Compound & Space group & Theory & Plasma frequency [eV] & Rms Fermi velocity [×10⁵ m/s] & Resistivity times mean free path [×10⁻¹⁶ Ω m²] & Lowest plasma frequency [eV] & Highest plasma frequency [eV] & Resistivity times mean free path along best axis [×10⁻¹⁶ Ω m²] \\
\hline
Sc$_{4}$PdCu$_{3}$ & P4/mmm, No. 123 & r²SCAN & 5.29 & 5.16 & 9.45 & 5.05 & 5.41 & 8.87 \\